Simulation summary

HSE06 predicts that TaAgAl in Imma has an E$_{form}$ of 0.00 eV atom⁻¹.